Computed values

* NiCu2 in Fm-3m, No. 225: DFT-LDA unit cell volume 151.3 Å³, number of atoms in the cell 12
* LaSnO in P4/nmm, No. 129: DFT (r2SCAN) unit cell volume (6 atoms) 141.6 Å³, volume per atom 23.60 Å³
* CaSnZn2O4 in C2/m: SevenNet-l3i5 (machine-learned potential) volume of the conventional unit cell 205.5 Å³, number of formula units Z 2
* NbTa3Co7Cu in P3m1, No. 156: PET-OMat-S (machine-learned potential) conventional cell volume (Z = 1) 153.6 Å³
* Mg2Hg2Se3Te in R3m, No. 160: DFT (r2SCAN) unit cell volume (hexagonal axes) 709.3 Å³, number of atoms in the cell 24
* Y2TiMnGa2B in Cm, No. 8: r2SCAN+rVV10 unit cell volume (14 atoms) 264.5 Å³
* ordered Sc0.5Ga0.5N in Fd-3m, No. 227: AM05 cell volume V (64 atoms) 658.8 Å³
* Li2PdCl6 in P-31m, No. 162: r2SCAN+rVV10 conventional cell volume (Z = 1) 176.5 Å³, volume per atom 19.61 Å³
* Ti3Sn4Ge2F24 in C2, No. 5: rev-vdW-DF2 volume of the conventional unit cell 999.9 Å³, number of atoms in the cell 66
* Cs2HgSiTe4 in C2, No. 5: r2SCAN+rVV10 unit cell volume 645.9 Å³, number of atoms in the cell 16
* Ti3TaAl8 in Imm2, No. 44: DFT (PBEsol) unit cell volume 374.8 Å³, number of atoms in the cell 24
* CuInO2 in R3m, No. 160: PET-OMAD-S (machine-learned potential) volume of the conventional unit cell (hexagonal axes, Z = 3) 161.6 Å³